Crystal	Space group	Functional	Result
WBO4	I4_1/amd	GGA-PBEsol	unit-cell volume (24 atoms) 210.7 Å³
Ca2AlTaO6	P4/mmm	rSCAN	unit-cell volume 115.3 Å³; number of atoms in the cell 10